Formula  Space group  System  Functional  Remark  Result  experiment
2H-CoAgO2  P63/mmc  V(Ag) defect  r²SCAN with HSE06 band edges  -  ε(0/-) − E_v 1.32 eV; E_c − ε(0/-) 1.44 eV  -
zinc-blende GaAs  F-43m  nearest-neighbor Sn(Ga)–S(As) pair  HSE06  -  ε(2+/0) − E_v 0.87 eV; E_c − ε(2+/0) 0.48 eV  -
ZnGaInO4  P2/m  nearest-neighbor V(Ga)–Mg(Zn) pair, ordered mixed crystal  HSE06  the host may rearrange around Mg_Zn–v_Ga(0)  ε(0/3-) − E_v 1.66 eV; E_c − ε(0/3-) 1.32 eV  -
Ca3Al2N4  C2/c  interstitial N  r²SCAN with HSE06 band edges  -  ε(0/-) − E_v 1.76 eV; E_c − ε(0/-) 1.99 eV  -
orthorhombic Sr2Si  -  V(Si) defect  r²SCAN with HSE06 band edges  further charges may be stable  ε(2+/+) − E_v 0.61 eV; E_c − ε(2+/+) 0.21 eV  -
Cu2ZnGeTe3S  Cm  Mg on Cu's site  HSE06  -  ε(+/0) − E_v 0.46 eV; E_c − ε(+/0) 0.02 eV  -
BeZn3Te4  I-42m  Zn(Te) defect  r²SCAN+rVV10 with HSE06 band edges  -  ε(-/2-) − E_v 1.77 eV; E_c − ε(-/2-) 1.02 eV  -
AlLaO3  Cmcm  Al(i) defect  DD-RSH-CAM  -  ε(3+/+) − E_v 5.70 eV; E_c − ε(3+/+) 2.09 eV  -
ordered Hf0.5Zr0.5O2  Pc  nearest-neighbor W(Hf)–La(Zr) pair, ordered mixed crystal  r²SCAN  some electrons of La_Zr–W_Hf(-4) may be the host's own  ε(3-/4-) − E_v 4.34 eV  -
Y2Ba3O6  I4/mmm  N(O) defect, crystallographic site 4e, x/a = 0, y/b = 0, z/c = 0.3  HSE06  -  ε(0/-) − E_v 1.84 eV; E_c − ε(0/-) 2.15 eV  -
ScSiTe3  P-31m  Br(Te) defect  DD-RSH-CAM  -  ε(+/-) − E_v 1.18 eV; E_c − ε(+/-) 0.21 eV  -
Hf16.67Si16.67O66.67 glass  -  Cu(i) defect, mean across sites  r²SCAN  the same calculation in HSE06 failed its lab check; a learned potential made the glass  ε(3+/2+) − E_v -0.47 eV; ε(2+/+) − E_v 0.72 eV; ε(+/0) − E_v 4.01 eV; ε(0/-) − E_v 3.12 eV; ε(+/-) − E_v 3.57 eV  -
Mg2AsN3  Cmc21  Li(Mg) defect  r²SCAN with HSE06 band edges  further charges may be stable  ε(0/-) − E_v 1.03 eV; E_c − ε(0/-) 3.07 eV  -
NbAlBaO5  C2/c  Er(Ba) defect  HSE06  further charges may be stable; 4f levels left out  ε(+/0) − E_v 3.99 eV; E_c − ε(+/0) 0.49 eV  -
Ba2OTe  P4/nmm  O(i) defect  HSE06  further charges may be stable  ε(0/2-) − E_v 1.68 eV; E_c − ε(0/2-) 0.93 eV  -
NiBaO2  Cmcm  F(O) defect  r²SCAN with HSE06 band edges  -  ε(+/0) − E_v 1.33 eV; E_c − ε(+/0) 1.35 eV; ε(0/-) − E_v 1.46 eV; E_c − ε(0/-) 1.22 eV  -
hexagonal La2O3  -  nearest-neighbor V(La)–F(O) pair  r²SCAN  the host may rearrange around F_O–v_La(0); F_O–v_La can rearrange into a lower defect  ε(0/2-) − E_v 0.60 eV  -
monoclinic ZrO2  P21/c  nearest-neighbor Ti(Zr)–Sr(Zr) pair  PBE0  the host may rearrange around Sr_Zr–Ti_Zr(0)  ε(0/2-) − E_v 1.83 eV  -
Sc40O60 glass  -  Ge(Sc) defect, mean across sites  r²SCAN  the same calculation in HSE06 failed its lab check; a learned potential made the glass  ε(+/0) − E_v 3.45 eV; ε(0/-) − E_v 2.17 eV; ε(+/-) − E_v 2.81 eV  -
alpha-quartz SiO2  P3221  nearest-neighbor N(O)–N(O) pair  HSE06  -  ε(-/2-) − E_v 4.88 eV; E_c − ε(-/2-) 2.90 eV  -
CdTe  P6422  F on Te's site  r²SCAN+rVV10 with HSE06 band edges  -  ε(+/0) − E_v 0.92 eV; E_c − ε(+/0) 0.00 eV  CdTe (F-43m): defect level below the conduction band = 13.71 meV (for F, donor, Te site, tentative assignment, photoluminescence)
Sn3In4O12  P1  Sn(i) defect  r²SCAN with HSE06 band edges  further charges may be stable  ε(+/0) − E_v 2.74 eV; E_c − ε(+/0) 0.01 eV  -
Hf33.33O66.67 glass  -  N(i) defect, mean across sites  r²SCAN  the same calculation in HSE06 failed its lab check; a learned potential made the glass  ε(+/0) − E_v 1.68 eV; ε(0/-) − E_v 1.66 eV; ε(-/2-) − E_v 2.52 eV; ε(2-/3-) − E_v 1.85 eV; ε(+/-) − E_v 1.67 eV; ε(-/3-) − E_v 2.18 eV  -
Bi2DyO4I  P4/mmm  F(O) defect  HSE06  4f levels left out  ε(+/0) − E_v 2.17 eV; E_c − ε(+/0) 0.00 eV  -